{"formula": "orthorhombic Ti₄MoCN₄", "sg": "#44", "xc": "SevenNet-0 (machine-learned potential)", "unit cell volume (20 atoms) [Å³]": 195.2, "volume per atom [Å³]": 9.758}
{"formula": "monoclinic Zn₇GeF₁₆", "sg": "#6", "xc": "r2SCAN+rVV10", "unit cell volume (Z = 1) [Å³]": 283.4}
{"formula": "orthorhombic Bi₂O₂S", "sg": "#58", "xc": "r2SCAN+D4", "unit cell volume [Å³]": 177.3, "number of atoms in the cell": 10}
{"formula": "orthorhombic Fe₆Co₂PdPtNi₆", "sg": "#42", "xc": "r2SCAN meta-GGA", "unit cell volume (Z = 4) [Å³]": 751.8}
{"formula": "rhombohedral CsAg₂RhCl₆", "sg": "#148", "xc": "MACE-MPA-0 (machine-learned potential)", "unit cell volume (hexagonal axes, Z = 3) [Å³]": 969.4}
{"formula": "monoclinic Co₂Pt₂Ni₇", "sg": "#12", "xc": "PET-OMat-S (machine-learned potential)", "unit cell volume [Å³]": 258.8, "number of formula units Z": 2}
{"formula": "monoclinic BaSrNi₂Sn₂", "sg": "#8", "xc": "DFT (PBEsol)", "unit cell volume (12 atoms) [Å³]": 300.4}
{"formula": "hexagonal ordered W₀.₂₅Mo₀.₇₅Se₂", "sg": "#187", "xc": "GFN1-xTB (tight binding)", "remark": "doubtful: it relaxed to a cell whose proportions differ from the given one's by over 8%", "unit cell volume [Å³]": 236.9, "number of atoms in the cell": 12}
{"formula": "NbFe4Ag", "sg": "F-43m", "xc": "r2SCAN meta-GGA", "unit cell volume (Z = 4) [Å³]": 326.2}
{"formula": "tetragonal ZrAgGe₂", "sg": "#129", "xc": "r2SCAN+D3(BJ)+SOC", "unit cell volume (Z = 2) [Å³]": 141.9}
{"formula": "orthorhombic Pb₂Se₃S", "sg": "#42", "xc": "DFT (PBEsol)", "unit cell volume [Å³]": 608.9, "number of formula units Z": 4, "volume per atom [Å³]": 25.37}
{"formula": "TiMoInC", "sg": "P63mc", "xc": "HSE06 hybrid DFT", "unit cell volume [Å³]": 115.8, "number of atoms in the cell": 8}
{"formula": "hexagonal YAuSi", "sg": "#189", "xc": "PET-OMat-S (machine-learned potential)", "unit cell volume [Å³]": 178.4, "number of atoms in the cell": 9}
{"formula": "orthorhombic Ag₂CdSnSe₂Te₂", "sg": "#40", "xc": "DFT (PBEsol)", "unit cell volume (Z = 4) [Å³]": 964.8, "volume per atom [Å³]": 30.15}
{"formula": "Y3Al3V2O12", "sg": "Ia-3d", "xc": "r2SCAN meta-GGA", "unit cell volume (160 atoms) [Å³]": 1811}
{"formula": "1T-HfTe₂", "xc": "DFT-LDA", "unit cell volume (Z = 1) [Å³]": 82.18}